First-principles data

CoPt2 (space group I4_1/amd, No. 141) | r²SCAN | density ρ: 17.5 g/cm3